DFT results

The (010) surface plane of RuIrO4 (ruthenium iridium oxide) (space group Cmmm) (12.6 Å thin film) was studied in r2SCAN meta-GGA, where its work function equals 6.10 eV.

A calcium interstitial in As1 Ca3 Cl3 (space group Pm-3m) (defect formation energy minimized over growth conditions) was studied in r2SCAN+rVV10 with HSE06 band edges (remark: further charges may be stable), where its formation energy with Fermi level in mid gap equals -0.74 eV.

Within r2SCAN meta-GGA, Ir5Ga4Al intermetallic (space group P4/mmm) is found to have an interband ε2 (3 eV) of 13 and an interband ε2 (5 eV) of 7.4.

Within r2SCAN meta-GGA, In2SnS (indium tin sulfide) (space group I-42d) is found to have a lowest optical phonon at the zone centre (negative if imaginary) of 42.47 cm⁻¹, a mean lattice thermal conductivity at 300 K of 4.258 W/(m K), a lattice thermal conductivity across the c axis at 300 K of 4.362 W/(m K), a lattice thermal conductivity along the c axis at 300 K of 4.048 W/(m K) and a mean lattice thermal conductivity at 300 K with a single isotope of each element of 4.292 W/(m K).

Within r2SCAN+rVV10, amorphous Al44Hf28La22Zr6 oxynitride with 43% N (remark: a learned potential made the glass) is found to have a density of 6.078 g/cm³, a Young's modulus of 129.138 GPa, a mean coordination of the cations of 5.165, a mean bond length of 2.143 Å and a formation energy of -2.608 eV/atom.

Within r2SCAN+U+rVV10, Br6 Cl2 Ga2 Mn1 (space group C2/m) is found to have a Neel temperature of 1.7 K, a mean field temperature of 2.4 K, a Curie Weiss temperature of -2.4 K, a magnon bandwidth of 0.25 meV, a fastest magnon speed of 0.17 km/s and a slowest magnon speed of 0.11 km/s.

Within r2SCAN meta-GGA, PrRh2Si2 (praseodymium rhodium silicide) (space group I4/mmm) is found to have an interband ε2 (0.5 eV) of 44, an interband ε2 (0.75 eV) of 41, an interband ε2 (1 eV) of 31, an interband ε2 (1.25 eV) of 24, an interband ε2 (1.5 eV) of 20 and an interband ε2 (2 eV) of 15.

Within r2SCAN meta-GGA, WNi6Al (space group P4/mmm) is found to have a colour CIELAB (L*) of 83, a colour CIELAB (a*) of 3, a colour CIELAB (b*) of 0.00 and a colour CIELAB (C*) of 3.

Sc3As2Te (space group P-3m1) was studied in DFT (PBEsol), where its bulk modulus equals 84 GPa.

Within r2SCAN meta-GGA, Ba2Sr2Ca15 (space group R-3m) is found to have a volume of 49.8 Å³/atom.

Within a dielectric-dependent hybrid with spin–orbit coupling, Sr0.5Pb0.5SnO3/KNbO3 on KNbO3(001) (remark: this method failed a lab check: barrier for electrons) is found to have an electron barrier from the first layer into the second of -0.999 eV.

Mn2Co3Tl intermetallic (space group Cmmm) was studied in PET-OMat-S (machine-learned potential), where its volume equals 13.2 Å³/atom.

BaSr2Ti3O9 (space group P4/mmm) (+3% biaxial strain in the (100) plane) was studied in DFT (PBEsol), where its lowest optical phonon at the zone centre (negative if imaginary) equals -257.1 cm⁻¹, its mean electronic relative permittivity equals 6.588 and its long-wavelength refractive index (mean over directions) equals 2.567.

Within HSE06 hybrid DFT, rock-salt yttrium monoselenide is found to have a theoretical band gap of 0.00 eV. When YSe (Fm-3m) is measured, the band gap is 0 eV (a metal, no gap).

Al(100) [Fm-3m]/HoS(100) [Fm-3m] was studied in r2SCAN+rVV10, where its work of separation equals 1.35 J/m², its shortest distance across equals 3.02 Å and its contact potential equals 1.88 eV.

HfTi2O (space group Cmmm) was studied in r2SCAN meta-GGA, where its plasma energy equals 3.8 eV, its root mean square Fermi speed equals 0.41 ×10⁶ m/s, its states of both spins at Fermi level equals 0.49 per eV per atom, its electron phonon coupling lambda equals 0.29, its transport electron phonon coupling equals 0.33 and its phonon energy below which half of the transport coupling lies equals 26 meV.

Within r2SCAN meta-GGA, La3PtAu2 (space group Immm) is found to have a plasma frequency of 3.81 eV, a rms Fermi velocity of 5.17 ×10⁵ m/s, a resistivity times mean free path of 19.0 ×10⁻¹⁶ Ω m², a lowest plasma frequency of 3.61 eV, a highest plasma frequency of 4.01 eV and a resistivity times mean free path along best axis of 17.4 ×10⁻¹⁶ Ω m².

Within r2SCAN meta-GGA, a zinc-blende magnesium sulfide(110) slab is found to have a surface energy of 0.67 J/m2.

NaLiRuO3 (sodium lithium ruthenium oxide) (space group C2/m) was studied in r2SCAN meta-GGA, where its hole mass (at 4° from the normal to the bc plane) equals 7.3 m_e, its hole mass (along b) equals 29 m_e and its hole mass (at 4° from c) equals 35 m_e.

Cl1 O3 Sc1 Sr2 (space group P4/nmm) was studied in r2SCAN meta-GGA, where its bulk over shear modulus equals 1.67, its longitudinal sound speed equals 5.78 km/s, its transverse sound speed equals 3.34 km/s, its mean sound speed equals 3.70 km/s, its Debye temperature equals 431 K and its minimum lattice thermal conductivity equals 1.1 W/(m K).

Within r2SCAN meta-GGA, BaTaO3 (barium tantalum oxide) (space group Pm-3m) is found to have a shear modulus of 101 GPa and a Young's modulus of 258 GPa.

Within r2SCAN meta-GGA, BaPdO3 (barium palladium oxide) (space group P6322) (using the CaPdO3 cell parameters) is found to have a mean distance to the nearest neighbour of 2.046 Å and a mean distance from the Ba site to its 6 nearest neighbours of 2.420 Å.

Within r2SCAN meta-GGA, CsRb2IrF6 (space group Pmmn) is found to have a mean Bader basin volume (Cs) of 35.8 Å³, a mean Bader basin volume (Rb) of 25.6 Å³, a mean Bader basin volume (Ir) of 13.7 Å³ and a mean Bader basin volume (F) of 15.5 Å³.

Within r2SCAN with HSE06 band edges, Al on Si's site in Ca2ZrTiSi2O10 (space group P-1) is found to have a unpaired electrons (charge +2) of 1, a unpaired electrons (charge +1) of 0.00, a unpaired electrons (charge 0) of 1 and a unpaired electrons (charge -1) of 0.00.